{"formula": "Rb2NaIrO6", "sg": "No. 225", "xc": "HSE06", "cell volume [Å³]": 616.2, "number of formula units Z": 4, "volume per atom [Å³]": 15.41}